Calculated properties

Formula	Space group	Functional	Volume of the conventional unit cell [Å³]	Number of atoms in the cell
ordered Mg0.5Zn0.5Se0.25Te0.75	P-4m2, no. 115	PBEsol	231.6	8